Computed values

TiFeNiRh (space group #47) was studied in r2SCAN + SOC, where its orbital moments (spins along a, Ti) equals -0.008 μB and its orbital moments (spins along b, Ti) equals -0.007 μB.
Within r2SCAN + SOC, Ta4W3Fe (space group #47) is found to have an orbital moments (spins along c, Fe) of 0.085 μB and an orbital moments (spins along b, Fe) of 0.068 μB.
Within r2SCAN + SOC, CrPt6Ag (space group #123) is found to have an orbital moments (spins along a, Cr) of 0.128 μB.
Sc4CoRh2Zn (space group R-3m) was studied in r2SCAN + SOC, where its orbital moments (spins along [0.50 1 0.21], Co) equals 0.045 μB, its orbital moments (spins along [0.50 1 0.21], Rh) equals 0.003 μB, its orbital moments (spins along a, Co) equals 0.044 μB and its orbital moments (spins along a, Rh) equals 0.003 μB.
Within r2SCAN + SOC, FrCr(CO3)2 (space group #148) is found to have an orbital moments (spins along c, Cr) of -0.027 μB and an orbital moments (spins along a, Cr) of -0.027 μB.
Within r2SCAN + SOC, Mn2NiZn (space group #99) is found to have an orbital moments (spins along c, Ni) of 0.035 μB and an orbital moments (spins along a, Ni) of 0.032 μB.
V2CoPt (space group #123) was studied in r2SCAN + SOC, where its orbital moments (spins along a, Co) equals 0.040 μB.
Within r2SCAN + SOC, VMnIr6 (space group P4/mmm) is found to have an orbital moments (spins along c, V) of 0.013 μB, an orbital moments (spins along c, Mn) of 0.101 μB, an orbital moments (spins along a, V) of -0.006 μB and an orbital moments (spins along a, Mn) of 0.064 μB.
V2Ir3Pt (space group #65) was studied in r2SCAN + SOC, where its orbital moments (spins along c, V) equals 0.021 μB and its orbital moments (spins along b, V) equals 0.002 μB.
Within r2SCAN + SOC, Hf3Zr3MnTe2 (space group #189) is found to have an orbital moments (spins along a, Zr) of -0.001 μB.
Within r2SCAN + SOC, Mn2Ta2O7 (space group #12) is found to have an orbital moments (spins along b, Ta) of -0.002 μB and an orbital moments (spins along [201], Ta) of -0.005 μB.
Within r2SCAN + SOC, TaFeCo2 (space group P4/mmm) is found to have an orbital moments (spins along c, Fe) of 0.058 μB, an orbital moments (spins along c, Co) of 0.025 μB and an orbital moments (spins along a, Co) of 0.030 μB.